DFT results

Pr3BiO7 in Cmcm | r²SCAN shifted to the HSE06 gap | refractive index n along [100] at λ = 589 nm 2.17 | refractive index nb at 589 nm 2.16 | refractive index along the c axis at 589 nm 2.14
silver(111) on a cadmium metaarsenate (10-10) substrate | r²SCAN+rVV10 | shortest nearest-neighbor distance across the interface 2.23 Å | interface dipole (ID) -1.64 eV